[r²SCAN+rVV10] UHI₂ (R3m, rhombohedral): total magnetic moment per formula unit = 0.00 μB